DFT results

Within DFT-r2SCAN, O1 Sc3 Zn1 (P6_3/m) is found to have a plasma frequency of 1.30 eV, a rms Fermi velocity of 2.05 ×10⁵ m/s, a resistivity times mean free path of 64.4 ×10⁻¹⁶ Ω m², a lowest plasma frequency of 1.18 eV, a highest plasma frequency of 1.53 eV and a resistivity times mean free path along best axis of 55.1 ×10⁻¹⁶ Ω m². Co4 Ga1 Nb1 (F-43m) was studied in DFT-r2SCAN, where its plasma frequency equals 2.64 eV, its rms Fermi velocity equals 1.95 ×10⁵ m/s, its resistivity times mean free path equals 14.5 ×10⁻¹⁶ Ω m² and its spin polarisation of current equals -63 %. Within DFT-r2SCAN, Ru5 V4 Zr1 (P4/mmm) is found to have a plasma frequency of 3.74 eV, a rms Fermi velocity of 2.97 ×10⁵ m/s, a resistivity times mean free path of 12.0 ×10⁻¹⁶ Ω m², a lowest plasma frequency of 2.07 eV, a highest plasma frequency of 4.33 eV and a resistivity times mean free path along best axis of 9.10 ×10⁻¹⁶ Ω m². titanium aluminide (Pnma) was studied in DFT-r2SCAN, where its plasma frequency equals 2.24 eV, its rms Fermi velocity equals 2.66 ×10⁵ m/s, its resistivity times mean free path equals 30.1 ×10⁻¹⁶ Ω m², its lowest plasma frequency equals 1.99 eV, its highest plasma frequency equals 2.41 eV and its resistivity times mean free path along best axis equals 25.7 ×10⁻¹⁶ Ω m². Y2Co2In (C2/c) was studied in DFT-r2SCAN, where its plasma frequency equals 2.12 eV, its rms Fermi velocity equals 2.10 ×10⁵ m/s, its resistivity times mean free path equals 25.2 ×10⁻¹⁶ Ω m², its lowest plasma frequency equals 2.03 eV, its highest plasma frequency equals 2.26 eV and its resistivity times mean free path along best axis equals 23.2 ×10⁻¹⁶ Ω m². Within DFT-r2SCAN, Fe2RhPt8 (C2/m) is found to have a plasma frequency of 4.04 eV, a rms Fermi velocity of 3.29 ×10⁵ m/s, a resistivity times mean free path of 11.7 ×10⁻¹⁶ Ω m², a lowest plasma frequency of 3.35 eV, a highest plasma frequency of 4.57 eV and a resistivity times mean free path along best axis of 8.76 ×10⁻¹⁶ Ω m². Ag4Sb3Se8 (R-3m) was studied in r²SCAN+rVV10, where its plasma frequency equals 2.52 eV, its rms Fermi velocity equals 3.20 ×10⁵ m/s, its resistivity times mean free path equals 26.9 ×10⁻¹⁶ Ω m², its lowest plasma frequency equals 2.43 eV, its highest plasma frequency equals 2.57 eV and its resistivity times mean free path along best axis equals 26.0 ×10⁻¹⁶ Ω m². Within DFT-r2SCAN, Ir2 Ta1 Zr1 (Pmma) is found to have a plasma frequency of 4.34 eV, a rms Fermi velocity of 4.52 ×10⁵ m/s, a resistivity times mean free path of 12.6 ×10⁻¹⁶ Ω m², a lowest plasma frequency of 3.70 eV, a highest plasma frequency of 5.34 eV and a resistivity times mean free path along best axis of 8.06 ×10⁻¹⁶ Ω m².